Calculations on FePtO3 in R-3 with CHGNet 0.3.0 (machine-learned potential) (remark: not the ground state) yield a cell volume (hexagonal axes) of 340.3 Å³, a number of atoms in the cell of 30 and a volume per atom of 11.34 Å³.
With DFT (r2SCAN), we obtain for ordered Hf0.75Ti0.25O2 in P-1 a cell volume of 267.1 Å³, a number of atoms in the cell of 24 and a volume per atom of 11.13 Å³.
Calculations on Rb4CuPBr3 in P-6m2 with DFT-PBE yield a volume of the unit cell of 380.9 Å³, a number of formula units Z of 1 and a volume per atom of 42.32 Å³.
With DFT-PBEsol, we obtain for ZrOTe in I-4m2 a unit cell volume (Z = 4) of 258.5 Å³.
With DFT (r2SCAN), we obtain for MnFe2Pt in P4/mmm a unit cell volume (Z = 1) of 55.08 Å³.
Calculations on Li6PbBi in P4/mmm with r²SCAN+rVV10 yield a unit cell volume (Z = 1) of 147.4 Å³.
With DFT (r2SCAN), we obtain for Ta2Be3Sb in P63/mmc a volume of the conventional unit cell (Z = 2) of 160.4 Å³ and a volume per atom of 13.37 Å³.
With DFT (LDA), we obtain for α-CsPbI3 in Pm-3m a unit cell volume (Z = 1) of 233.2 Å³.
With WC, we obtain for La2TiRuO6 in P4/mmm a conventional cell volume of 121.0 Å³, a number of atoms in the cell of 10 and a volume per atom of 12.10 Å³.
Calculations on Ni12Al2BiSb in Fmm2 with MACE-MPA-0 (machine-learned potential) yield a unit cell volume of 790.1 Å³ and a number of formula units Z of 4.
Calculations on LaY2O4 in Cmcm with hybrid DFT (HSE06) yield a cell volume of 411.2 Å³ and a number of formula units Z of 4.
Calculations on TaNbMo2C2 in P3m1 with DFT (r2SCAN) yield a unit cell volume of 79.28 Å³ and a number of formula units Z of 1.